Computed values

When a Tl (0001) coating on SnO2-terminated BaSnO3 (001) is calculated with r²SCAN+rVV10 (remark: this method failed a lab check: a work of adhesion's change between two substrates), the work of separation is 0.98 J/m², the work of adhesion (at most twice the metal's surface energy) is 0.94 J/m² and the contact angle is 0 degrees.
We ran r²SCAN+rVV10 on a cubic CdS (110)/cubic Rb2Se (110) junction and found that its work of separation is 0.673 J/m², its shortest distance across is 2.64 Å and its interface dipole is 2.23 eV.
When bilayer PtI4 is calculated with r²SCAN+rVV10, the work of separation is 0.268 J/m², the shear stiffness is 15.0 GPa/nm and the gap between the layers' outermost nuclei is 1.23 Å.
We ran r²SCAN+rVV10 on a cubic AgI (100)/tetragonal HgCdTe2 (001) [zincblende (100)] junction and found that its work of separation is 0.99 J/m², its shortest distance across is 2.72 Å and its interface dipole is 0.30 eV.
We ran r²SCAN+rVV10 on a cubic NdTe (100)/cubic GaSb (110) junction (remark: this method failed a lab check: work of separation) and found that its work of separation is 0.86 J/m².
When a cubic KF (100)/tetragonal Pb2ZrTiO6 (110) [perovskite (100)] junction is calculated with r²SCAN+rVV10, the work of separation is 0.721 J/m², the shortest distance across is 2.07 Å and the interface dipole is -2.71 eV.
We ran r²SCAN+rVV10 on an orthorhombic KNbO3 (010)/monoclinic LaTaO4 (100) junction and found that its work of separation is 1.09 J/m², its shortest distance across is 2.49 Å and its interface dipole is -0.0931 eV.
When P-3m1 NiTe2(0001) on P21/m MoTe2(001) is calculated with r²SCAN+rVV10, the work of separation is 0.370 J/m², the shortest distance across is 3.57 Å and the contact potential is -0.106 eV.
We ran r²SCAN+rVV10 on a cubic MgAl2O4 (111)/monoclinic ScAl3N4 (010) [wurtzite (11-20)] junction and found that its work of separation is 2.53 J/m², its shortest distance across is 1.76 Å and its interface dipole is -1.59 eV.
We ran r²SCAN+rVV10 on Au(001) on Hf-ended SrHfO3(101) (orthorhombic perovskite structure) (remark: this method failed a lab check: a work of adhesion's change between two substrates) and found that its work of separation is 1.23 J/m², its work of adhesion (at most twice the metal's surface energy) is 1.23 J/m² and its contact angle is 97 degrees.
When a Nb (110) coating on YAlO3 (100) is calculated with r²SCAN+rVV10 (remark: this method failed a lab check: a work of adhesion's change between two substrates), the work of separation is 1.85 J/m², the work of adhesion (at most twice the metal's surface energy) is 1.85 J/m² and the contact angle is 105 degrees.
We ran r²SCAN+rVV10 on a cubic RbI (100)/rhombohedral RbTmO2 (10-14) junction, fit 2 and found that its work of separation is 0.257 J/m², its shortest distance across is 2.90 Å and its interface dipole is 0.495 eV.